The (101) surface plane of YbNi2Ge2 (I4/mmm) (top layer half a layer of Yb, then Ni) was studied in DFT (r2SCAN), where its outer atoms move out from slab middle (Yb) equals -0.29 Å.
Within r2SCAN+rVV10, the (10-1) surface plane of Sn2S3 (P21/m) (top layer SnS, then S) is found to have an outer atoms move out from slab middle (Sn) of -0.04 Å and an outer atoms move out from slab middle (S) of 0.10 Å.
The (001) surface plane of tetragonal CoSe (P4/nmm) (top layer Se, then 2 Co) was studied in r2SCAN+rVV10, where its outer atoms move out from slab middle (Se) equals 0.01 Å.
Within DFT (r2SCAN), the (10-11) surface plane of Sc4Ru3Al (R-3m) (top layer half a layer of Al, then Sc) is found to have an outer atoms move out from slab middle (Al) of 0.02 Å.